optB88-vdW predicts that Cs2NaAgF6 (space group Fm-3m) has a volume of the conventional unit cell of 696.8 Å³, a number of formula units Z of 4 and a volume per atom of 17.42 Å³.
PET-OMAD-S (machine-learned potential) gives CsCu2Br3 (space group Cmcm) a volume of the conventional unit cell (24 atoms) of 668.7 Å³.
r2SCAN gives Hf4Ta2AlC5 (space group P-62m) a volume of the conventional unit cell of 947.5 Å³ and a number of formula units Z of 6.
PBEsol gives Hf2N2O (space group I4/mmm) (remark: doubtful) a volume of the conventional unit cell of 170.1 Å³ and a number of atoms in the cell of 10.
GFN1-xTB (tight binding) gives In5PAs4 (space group Cm) a volume of the conventional unit cell of 555.1 Å³ and a number of formula units Z of 2.
r2SCAN+rVV10 predicts that C3H4N3ORbS3 (space group P-1) has a volume of the conventional unit cell (60 atoms) of 837.0 Å³.
r2SCAN gives BaAgCuS2 (space group Cmme) a volume of the conventional unit cell of 440.2 Å³ and a number of formula units Z of 4.
PBE gives quartz (silica) (space group P3121) a volume of the conventional unit cell (9 atoms) of 120.4 Å³ and a volume per atom of 13.38 Å³.
CHGNet 0.3.0+D3(BJ) (machine-learned potential) gives CdMg2N2 (space group P-3m1) a volume of the conventional unit cell of 62.37 Å³ and a number of formula units Z of 1.
PBE gives KLi2PS4 (space group I-42m) a volume of the conventional unit cell of 350.4 Å³ and a number of atoms in the cell of 16.
r2SCAN+D3(BJ) gives NaHSe (sodium hydrogen selenide) (space group P4/nmm) a volume of the conventional unit cell of 124.1 Å³, a number of formula units Z of 2 and a volume per atom of 20.68 Å³.
PET-OMAD-S (machine-learned potential) predicts that SiCO4 (space group C2221) has a volume of the conventional unit cell of 243.3 Å³, a number of atoms in the cell of 24 and a volume per atom of 10.14 Å³.